DFT results

Within r2SCANh, Mn₅GePo₃ (space group P4/nmm) is found to have a r2SCANh band gap of 1.04 eV and an Eg,dir − Eg (r2SCANh) of 0.15 eV.